DFT results

## wurtzite BeTe in P63mc, +1.2% biaxial strain in the (0001) plane
PBEsol on HSE06 bands + spin-orbit coupling results
hole mobility μh normal to the plane of strain at 300 K: 329.2 cm² V⁻¹ s⁻¹
measured: unstrained BeTe (zincblende, F-43m): hole mobility 20 cm²/(V s) (298 K)